Simulation summary

Within PBEsol+SOC, kutnohorite CaMnC2O6 is found to have a maximum local spin moment of 4.490 μ_B and a maximum absolute site-resolved orbital moment m_orb of 0.000 μ_B. tetragonal Mn4HgSeTe4 in I-4, No. 82 was studied in WC (remark: not the ground state), where its maximum local spin moment equals 4.758 μ_B.